DFT results

When Sr2Ir5Ga4 in Fmmm is calculated with r²SCAN, the absorption cross section per unit volume of a small sphere in water from 400 to 700 nm is 22 μm²/μm³ and the absorption cross section per unit volume of a small sphere in water from 700 to 1350 nm is 5.1 μm²/μm³. We ran r2SCAN+U on Mn$_{7}$PbO$_{12}$ in No. 204 and found that its absorption cross section per unit volume of a small sphere in water from 400 to 700 nm is 12 μm²/μm³ and its absorption cross section per unit volume of a small sphere in water from 700 to 1350 nm is 17 μm²/μm³. We ran r²SCAN on MgAu8Sn2 in Immm and found that its absorption cross section per unit volume of a small sphere in water from 400 to 700 nm is 18 μm²/μm³ and its absorption cross section per unit volume of a small sphere in water from 700 to 1350 nm is 2.3 μm²/μm³. When Sn$_{2}$Ga$_{2}$In$_{5}$ in No. 12 is calculated with r²SCAN, the absorption cross section per unit volume of a small sphere in water from 400 to 700 nm is 6.7 μm²/μm³ and the absorption cross section per unit volume of a small sphere in water from 700 to 1350 nm is 1.7 μm²/μm³. We ran r²SCAN on Ru$_{3}$Er$_{2}$Ge$_{5}$ in No. 72 and found that its absorption cross section per unit volume of a small sphere in water from 400 to 700 nm is 10 μm²/μm³ and its absorption cross section per unit volume of a small sphere in water from 700 to 1350 nm is 4.9 μm²/μm³. We ran r²SCAN on Y3Pt4Al2 in C2/m and found that its absorption cross section per unit volume of a small sphere in water from 400 to 700 nm is 23 μm²/μm³ and its absorption cross section per unit volume of a small sphere in water from 700 to 1350 nm is 5.8 μm²/μm³. We ran r²SCAN on CsCl-type TlY in No. 221 and found that its absorption cross section per unit volume of a small sphere in water from 400 to 700 nm is 16 μm²/μm³ and its absorption cross section per unit volume of a small sphere in water from 700 to 1350 nm is 4.3 μm²/μm³. When RuAcLa$_{3}$ in No. 12 is calculated with r²SCAN, the absorption cross section per unit volume of a small sphere in water from 400 to 700 nm is 18 μm²/μm³ and the absorption cross section per unit volume of a small sphere in water from 700 to 1350 nm is 4.9 μm²/μm³. When NbCo2B2 in P21/m is calculated with r²SCAN, the absorption cross section per unit volume of a small sphere in water from 400 to 700 nm is 11 μm²/μm³ and the absorption cross section per unit volume of a small sphere in water from 700 to 1350 nm is 3.5 μm²/μm³. We ran r2SCAN+rVV10 on La$_{3}$P$_{2}$S in No. 71 and found that its absorption cross section per unit volume of a small sphere in water from 400 to 700 nm is 9.2 μm²/μm³ and its absorption cross section per unit volume of a small sphere in water from 700 to 1350 nm is 16 μm²/μm³. When Ga$_{2}$ZnNi$_{2}$ in No. 164 is calculated with r²SCAN, the absorption cross section per unit volume of a small sphere in water from 400 to 700 nm is 17 μm²/μm³ and the absorption cross section per unit volume of a small sphere in water from 700 to 1350 nm is 7.5 μm²/μm³. We ran r2SCAN+rVV10 on Au2S in P4/nmm and found that its absorption cross section per unit volume of a small sphere in water from 400 to 700 nm is 7.4 μm²/μm³ and its absorption cross section per unit volume of a small sphere in water from 700 to 1350 nm is 2.1 μm²/μm³. We ran r²SCAN on Mg7Au in Fm-3m and found that its absorption cross section per unit volume of a small sphere in water from 400 to 700 nm is 6.9 μm²/μm³ and its absorption cross section per unit volume of a small sphere in water from 700 to 1350 nm is 1.5 μm²/μm³. We ran r2SCAN+rVV10 on Y$_{2}$SrSe$_{3}$ in No. 71 and found that its absorption cross section per unit volume of a small sphere in water from 400 to 700 nm is 27 μm²/μm³ and its absorption cross section per unit volume of a small sphere in water from 700 to 1350 nm is 23 μm²/μm³. When Ga$_{8}$NiMg$_{2}$ in No. 123 is calculated with r²SCAN, the absorption cross section per unit volume of a small sphere in water from 400 to 700 nm is 6.7 μm²/μm³ and the absorption cross section per unit volume of a small sphere in water from 700 to 1350 nm is 1.9 μm²/μm³. We ran r²SCAN on Zr5Rh6Zn in Immm and found that its absorption cross section per unit volume of a small sphere in water from 400 to 700 nm is 13 μm²/μm³ and its absorption cross section per unit volume of a small sphere in water from 700 to 1350 nm is 7.3 μm²/μm³.